Computed values

formula  space group  functional  result
K4Na2Al2AsP3  Cm, monoclinic  PET-OMat-S (machine-learned potential)  volume of the conventional unit cell 632.5 Å³; number of formula units Z 2; volume per atom 26.35 Å³
NbAgCu4  F-43m, cubic  MS-B86bl  volume of the unit cell 317.2 Å³; number of atoms in the cell 24
TlF5  Cm  r2SCAN+rVV10  volume of the conventional unit cell (12 atoms) 163.9 Å³
Lu2BiAlO6  I4/m, tetragonal  GGA-PBEsol  unit cell volume (Z = 2) 250.6 Å³
YZnSn  P63/mmc, hexagonal  GGA-PBEsol  unit cell volume 267.2 Å³; number of atoms in the cell 12
Ti2Sn2S5Se3  P3m1, trigonal  PET-OMat-S+D3(BJ) (machine-learned potential)  unit cell volume 260.8 Å³; number of formula units Z 1
Ti6W5Ru  Immm  GGA-PBEsol  volume of the conventional unit cell 366.3 Å³; number of formula units Z 2
Cd4SSeTe2  Amm2, orthorhombic  r2SCAN0  unit cell volume 489.2 Å³; number of formula units Z 2; volume per atom 30.57 Å³
Li5BiO5  C2/m, monoclinic  HSE06  volume of the conventional unit cell (22 atoms) 229.8 Å³; volume per atom 10.45 Å³
Ruddlesden-Popper Sr4Fe3O10  -  r²SCAN  unit cell volume (34 atoms) 407.0 Å³; volume per atom 11.97 Å³
Ba2Pt2InPbGe4  P4mm, tetragonal  HSE06  cell volume V 238.0 Å³; number of atoms in the cell 10
CsYCuCl5  C2/c  r2SCAN+rVV10  cell volume V (32 atoms) 951.4 Å³; volume per atom 29.73 Å³
KTh2O2  I4/mmm  r2SCAN+rVV10  unit cell volume 305.7 Å³; number of formula units Z 2; volume per atom 30.57 Å³
Ga2NAs  P-4m2, tetragonal  r²SCAN  conventional cell volume (Z = 1) 65.99 Å³
Tl2BaHgF6  R-3, rhombohedral  r2SCANh  unit cell volume (hexagonal axes) 616.8 Å³; number of atoms in the cell 30
HfSeH2  R-3m, rhombohedral  r2SCAN+D3(BJ)  volume of the conventional unit cell (hexagonal axes, Z = 6) 304.8 Å³
BaYbB2O6  R-3  GGA-PBEsol  cell volume V (hexagonal axes, Z = 3) 411.9 Å³; volume per atom 13.73 Å³
Ca2MnN3  Immm, orthorhombic  r2SCAN+rVV10  volume of the unit cell (12 atoms) 157.6 Å³
Na3Cu4O8  C2/m, monoclinic  r²SCAN  cell volume V (Z = 2) 356.1 Å³; volume per atom 11.87 Å³
Sc2BrCl2  C2/m, monoclinic  r²SCAN  unit-cell volume 488.4 Å³; number of formula units Z 4
PbSi2N4  Pm, monoclinic  PET-MAD-S 1.6 (machine-learned potential)  cell volume V 172.7 Å³; number of atoms in the cell 14
Ba2CaPt4Sb3  P-4m2, tetragonal  r2SCAN+rVV10  unit cell volume (10 atoms) 243.6 Å³; volume per atom 24.36 Å³
K4Au7Ge2  R-3m  r²SCAN  volume of the conventional unit cell (hexagonal axes, Z = 3) 1029 Å³; volume per atom 26.38 Å³
TaIrZn  Cmcm, orthorhombic  GGA-PBEsol  cell volume 185.4 Å³; number of formula units Z 4
NiBi4  P4/nbm  PET-OMat-S (machine-learned potential)  unit cell volume (10 atoms) 274.3 Å³
TaS3  P21/m, monoclinic  r2SCAN+rVV10  conventional cell volume 299.8 Å³; number of formula units Z 4; volume per atom 18.74 Å³
K2Sr(CO3)2  R-3m, rhombohedral  r²SCAN  volume of the unit cell (hexagonal axes) 491.7 Å³; number of formula units Z 3; volume per atom 14.90 Å³
TiN  -  LDA  unit cell volume (8 atoms) 73.02 Å³; volume per atom 9.128 Å³
CaPtP  P-6m2, hexagonal  r²SCAN  unit-cell volume 59.61 Å³; number of atoms in the cell 3
Al3N2P  P3m1, trigonal  revTPSS  unit cell volume (Z = 2) 159.8 Å³
Hf4CN  Cmmm, orthorhombic  GGA-PBEsol  volume of the conventional unit cell (Z = 2) 185.6 Å³; volume per atom 15.47 Å³
LiBa2AlO4  P21, monoclinic  r²SCAN  cell volume V (Z = 2) 245.0 Å³; volume per atom 15.31 Å³